Simulation summary

InN2Sc (Pmn21, orthorhombic) / DFT-r2SCAN / unit cell volume (8 atoms) 119.9 Å³
delafossite AgAlO2 (R-3m) / TM / cell volume V (hexagonal axes) 132.0 Å³ / number of formula units Z 3
Ge2NbSi6Ti2Zr (C222, orthorhombic) / DFT-PBE / cell volume 372.2 Å³ / number of atoms in the cell 24 / volume per atom 15.51 Å³
Fe4GeKO8 (P3, trigonal) / DFT-r2SCAN / unit cell volume 171.9 Å³ / number of formula units Z 1